tetragonal intermetallic Nb$_5$Ir$_4$Pt (P4/mmm) / r²SCAN / compression modulus 269 GPa
tetragonal intermetallic Sc$_5$Mg$_4$Hf (P4/mmm) / r²SCAN / compression modulus 55 GPa